Simulation summary

- Dy3CuSnSe7 (P63): self-consistent phonons (a learned potential corrected by r2SCAN, on DFT's structure as the potential relaxed it when warm) onset temperature of phonon stability (SCPH, ML potential corrected to r²SCAN) 0.0 K, static frequency of the softest cell-doubling mode at room temperature (SCPH, r2SCAN-corrected potential) 23 cm-1, static frequency of the lowest Γ-point optical phonon at room temperature from SCPH with an r2SCAN-corrected potential 13 cm-1, static frequency of the lowest zone-center optical phonon, if polar, at room temperature (SCPH, r2SCAN-corrected potential) 13 cm-1, static frequency of the softest supercell mode at room temperature from SCPH with an r2SCAN-corrected MLIP 13 cm-1, S_vib (300 K, SCPH, r2SCAN-corrected MLIP) 487 J/(mol K)
- Cu3ScSe3 (R-3, #148): self-consistent phonons (a learned potential corrected by r2SCAN, on DFT's structure as the potential relaxed it when warm) onset temperature of phonon stability (SCPH, ML potential corrected to r²SCAN) 0.0 K, static frequency of the softest cell-doubling mode at room temperature (SCPH, r2SCAN-corrected potential) 40 cm-1, static frequency of the lowest Γ-point optical phonon at room temperature from SCPH with an r2SCAN-corrected potential 55 cm-1, static frequency of the softest supercell mode at room temperature from SCPH with an r2SCAN-corrected MLIP 40 cm-1, S_vib (300 K, SCPH, r2SCAN-corrected MLIP) 266.7 J/(mol K), SCPH phonon free energy at room temperature using a machine-learned potential corrected to r2SCAN -39.0 meV per atom
- vacancy-ordered double perovskite Rb2PdBr6 (Fm-3m, #225): self-consistent phonons (a learned potential corrected by r2SCAN+rVV10, on DFT's structure as the potential relaxed it when warm) onset temperature of phonon stability (SCPH, ML potential corrected to r²SCAN) 0.0 K, static frequency of the softest cell-doubling mode at room temperature (SCPH, r2SCAN-corrected potential) 25 cm-1, static frequency of the lowest Γ-point optical phonon at room temperature from SCPH with an r2SCAN-corrected potential 32 cm-1, static frequency of the softest supercell mode at room temperature from SCPH with an r2SCAN-corrected MLIP 23 cm-1, S_vib (300 K, SCPH, r2SCAN-corrected MLIP) 420.3 J/(mol K), SCPH phonon free energy at room temperature using a machine-learned potential corrected to r2SCAN -65.9 meV per atom
- ZrSnS3 (Pnma, #62): self-consistent phonons (a learned potential corrected by r2SCAN+rVV10, on DFT's structure as the potential relaxed it when warm) onset temperature of phonon stability (SCPH, ML potential corrected to r²SCAN) 0.0 K, static frequency of the softest cell-doubling mode at room temperature (SCPH, r2SCAN-corrected potential) 22 cm-1, static frequency of the lowest Γ-point optical phonon at room temperature from SCPH with an r2SCAN-corrected potential 32 cm-1, static frequency of the softest supercell mode at room temperature from SCPH with an r2SCAN-corrected MLIP 22 cm-1, S_vib (300 K, SCPH, r2SCAN-corrected MLIP) 162.0 J/(mol K), SCPH phonon free energy at room temperature using a machine-learned potential corrected to r2SCAN -16.8 meV per atom